DFT results

| compound | space group | theory | result |
|---|---|---|---|
| RbCrSbCl6 | C2 | r2SCAN+U+rVV10 | Cr-site μ_spin magnitude (incl. SOC) 3.44 μB |
| W2Fe3Ir4 | C2/m | DFT-r2SCAN | W-site μ_spin magnitude (incl. SOC) 0.25 μB; Fe-site μ_spin magnitude (incl. SOC) 2.87 μB; Ir-site μ_spin magnitude (incl. SOC) 0.13 μB; total spin moment M_spin with spin–orbit coupling (SOC) 8.19 μB per formula unit |